First-principles data

Fe2Ca3Si3O12 garnet | r²SCAN+U | isochoric molar heat capacity at 50 K: 24 J/(mol K) | isochoric molar heat capacity at 100 K: 110 J/(mol K) | isochoric molar heat capacity at 200 K: 260 J/(mol K) | isochoric molar heat capacity at 298 K: 346 J/(mol K) | isochoric molar heat capacity at 600 K: 446 J/(mol K) | isochoric molar heat capacity at 1000 K: 478 J/(mol K); vs expt.: heat capacity = 351.9 J/(mol K) (andradite, 298 K, from fitted Cp equation, calorimetry)